Q: What does r²SCAN+rVV10 give for KBaHgSeSF [Pmmn]?
A: The total spin moment is 0.00 μB per formula unit.

Task: estimate the r²SCAN+U+rVV10 result for FeNpI6 [P-31m].
Answer: net magnetic moment 3.00 μB per formula unit

Q: What does DFT-r2SCAN give for PbB2Se4 [I422]?
A: The net magnetic moment is 0.00 μB per formula unit.

Q: What does DFT-r2SCAN give for Mg2Ru5Sn2Sb [Cm]?
A: The magnetic moment is 0.00 μB per formula unit.

Q: What does SOGGA give for MnFe5Ni2 [I4/mmm] (remark: another spin order may be lower)?
A: The magnetic moment per formula unit is 16.76 μB.

Task: estimate the DFT (LDA) result for NiPt [R-3m].
Answer: total spin moment 0.9 μB per formula unit

Task: estimate the DFT-PBE result for CsVBr3 [P63/mmc] (remark: not the ground state).
Answer: total magnetic moment 3.0 μB per formula unit

Q: What does HSE12s give for ScMnGe [P-62m] (remark: other calculations of this phase find no net moment)?
A: The total magnetic moment is 3.93 μB/formula unit.

Task: estimate the DFT-r2SCAN result for Zr32C31 [Pm-3m].
Answer: net magnetic moment 0.00 μB/formula unit

Task: estimate the DFT-r2SCAN result for La3RuIr2In3 [P-62m].
Answer: total magnetic moment per formula unit 0.00 μB

Q: What does r²SCAN+U give for VB2O5 [Amm2]?
A: The magnetic moment is 0.00 μB per formula unit.

Q: What does DFT-r2SCAN give for MnB4 [Pnnm]?
A: The magnetic moment is 0.00 μB/formula unit.

Q: What does DFT-r2SCAN give for PdPt2Cu3Ag12Au18 [P-3m1]?
A: The net moment per formula unit is 0.00 μB.

Task: estimate the DFT-r2SCAN result for ScRuP [P-62m].
Answer: total spin moment 0.00 μB per formula unit

Q: What does r²SCAN+rVV10 give for Cs2HgSiO4 [I-4]?
A: The magnetic moment is 0.00 μB per formula unit.

Task: estimate the DFT-PBEsol result for Fe3SO6 [R3] (remark: another spin order may be lower).
Answer: net moment 4.00 μB/formula unit